Calculated properties

Within r²SCAN+rVV10, Rb2LaAcSe4 in P2/m is found to have a hole effective mass along a of 1.0 m_0, a b-axis hole effective mass of 1.0 m_0 and an effective mass of holes along c* of 3.5 m_0.
Within r²SCAN + spin-orbit coupling, CeCdV2O8 in I-4m2 is found to have a magnitude of the valence-band spin splitting of 0.00 meV and a magnitude of the conduction-band spin splitting of 19 meV.
Al5P3AsSb in R3m was studied in r2SCAN meta-GGA, where its a-axis length equals 3.996 Å and its c-axis lattice parameter equals 49.10 Å.
Within r²SCAN+rVV10 with HSE06 band edges, the point defect V_P in BaMg2P2 in P-3m1 (remark: further charges may be stable) is found to have a no-phonon line energy for electron trapping by the defect in charge state +2 of 1.17 eV, a d_FC (electron capture, initial charge state +2) of 0.39 eV, an avg. phonon energy (e⁻ capture at q = +2) of 27 meV, a Huang–Rhys factor S (lower bound, electron capture, q = +2) of 14.8, a classical electron capture barrier ΔE_b (initial charge +2) of 0.39 eV and a luminescence band maximum for radiative capture of an electron by the defect with charge +2 of 0.78 eV.
Within r²SCAN+U+rVV10, C4H20MnN2O10S2 in P-1 is found to have an averaged N self-IFC of 887 N/m, an averaged H self-IFC of 239 N/m, an averaged Mn self-IFC of 140 N/m, an averaged C self-IFC of 847 N/m, an averaged O self-IFC of 374 N/m and an averaged S self-IFC of 695 N/m.
Within r²SCAN+rVV10, F-43m AlAs(100) on I-42d MgGeP2(001), fit 2 is found to have a minimum atom–atom separation across the interface of 2.38 Å.
a SnSe/MoSi2N4 van der Waals heterostructure was studied in r²SCAN+rVV10, where its adhesion energy equals 19.00 meV Å⁻², its d_int equals 3.397 Å and its interface dipole (ID) equals 0.211 eV.
NiAu7 in Fm-3m was studied in DFT (PBEsol), where its formation energy from the elements equals 0.1 eV/atom.
Within HISS, BAl3N2P2 in P3m1 is found to have a cell volume per atom of 14 Å^3/atom.
CaRe9Ru50 in P-62m was studied in DFT (PBEsol), where its volumetric mass density equals 13.76 g/cc, its E_compound − E_competing phases equals 49 meV atom⁻¹ and its DOS at E_F equals 0.66 per eV per atom.
Within r2SCAN meta-GGA, LaCoRhGa2 in P21/m is found to have a formation energy from the elements of -0.6 eV/atom.
Within r²SCAN + spin-orbit coupling, electrons in the conduction band of Sc2S3 in C2/c is found to have a Seebeck coefficient α for a doping density of 1e+18/cm³ at 900 K of -668 μV/K, a Seebeck coefficient α for a doping density of 1e+19/cm³ at 900 K of -471 μV/K, a Seebeck coefficient α for a doping density of 1e+20/cm³ at 900 K of -281 μV/K and a Seebeck coefficient α for a doping density of 1e+21/cm³ at 900 K of -115 μV/K.
The Al_Si–La_Zr complex in zircon-type ZrSiO4 was studied in r2SCAN meta-GGA, where its (2-/-) charge transition level above the VBM equals 0.49 eV.
Within r2SCAN meta-GGA, CoPdAs6 in C2/m is found to have a cell volume per atom of 19 Å^3/atom.
Sn5As4Se in C2/m was studied in r2SCAN meta-GGA, where its L* (CIELAB colour) equals 87, its CIELAB a* equals -1, its b* value equals 0.00 and its CIE 1976 a,b chroma equals 1.
Within DFT (PBEsol), LuYO3 in P21/m is found to have a m_e* of 0.54 m_0.
Within r²SCAN + spin-orbit coupling, holes in BaAu2S2 in I41/amd is found to have a Seebeck coefficient α for a doping density of 1e+18/cm³ at 600 K of 675 μV/K, a Seebeck coefficient α for a doping density of 1e+19/cm³ at 600 K of 476 μV/K, a Seebeck coefficient α for a doping density of 1e+20/cm³ at 600 K of 280 μV/K and a Seebeck coefficient α for a doping density of 1e+21/cm³ at 600 K of 99 μV/K.
Im-3m Nb(100) on P4/nmm SnO(001) was studied in r²SCAN+rVV10, where its closest atomic contact across the interface equals 2.81 Å and its dipole-induced potential shift at the interface equals -0.368 eV.
Within r²SCAN+U, LiCuMnO4 in Imma is found to have an E_above_hull of 22 meV atom⁻¹ and a volumetric mass density of 4.62 g/cc.
Within r2SCAN meta-GGA, MgNiPdZn in F-43m is found to have a mean Bader effective charge Q_B of Mg of 1.59 e, a mean Bader effective charge Q_B of Ni of -0.57 e, a mean Bader effective charge Q_B of Pd of -1.16 e and a mean Bader effective charge Q_B of Zn of 0.14 e.
Within r²SCAN+rVV10, C11H7N in P21 is found to have a nearest-neighbour C–H distance of 1.08 Å, a nearest-neighbour C–N distance of 1.16 Å and a nearest-neighbour C–C distance of 1.37 Å.
GdCu(SeO3)2Cl in P-1 was studied in r²SCAN+U, where its formation energy from the elements equals -1.6 eV/atom.
Within HSE06 hybrid DFT, CoFe2(PO4)3 in R-3c is found to have a high-frequency dielectric constant of 4.14, a refraction index of 2.03, a Δn of 0.115, a sub-gap reflectivity R of 0.116 and an electronic polarisability of 25.9 Å³ per formula unit.
CrPSeS3 in C2/m was studied in r²SCAN+rVV10, where its zz component of the Cr electric-field-gradient tensor in its principal axis system equals -2.67 ×10²¹ V/m², its Cr-site field-gradient asymmetry parameter equals 0.21, its magnitude of the Cr quadrupole coupling constant equals 9.69 MHz, its highest zero-field quadrupole resonance frequency of the Cr nuclei equals 4.88 MHz, its zz component of the P electric-field-gradient tensor in its principal axis system equals 2.17 ×10²¹ V/m² and its P-site field-gradient asymmetry parameter equals 0.78.